Calculations on Na4I3Br in P2/c with r2SCAN+rVV10 yield a formation energy from the elements of -1.54 eV per atom.
Calculations on KLa2TaO6 in C2/m (at 300 K) with r2SCAN yield a median phonon MFP for thermal transport of 35 nm, a median group velocity of heat-carrying phonons of 2.5 km s⁻¹ and a thermal-conductivity-weighted median phonon lifetime of 12 ps.